Computed values

Compound  Symmetry  Theory  Result
CsPt₄P₂  Cmmm, orthorhombic  DFT-r2SCAN  current spin polarisation (positive for majority spin) 0.0 %; minimum plasma frequency over all directions 0.82 eV; free-carrier plasma frequency along the direction where it is highest 3.80 eV; ρλ figure of merit 29.8 10⁻¹⁶ Ω m²; ρλ along the best axis 18.5 10⁻¹⁶ Ω m²; ρλ along the worst axis 289.8 10⁻¹⁶ Ω m²
Zr₂SnSb₃  Pmc2₁, orthorhombic  r2SCAN+rVV10  current spin polarisation (positive for majority spin) 0.0 %; rms Fermi velocity 4.89 10⁵ m/s; minimum plasma frequency over all directions 1.01 eV; ρλ figure of merit 34.3 10⁻¹⁶ Ω m²; ρλ along the best axis 22.1 10⁻¹⁶ Ω m²; ρλ along the worst axis 182.8 10⁻¹⁶ Ω m²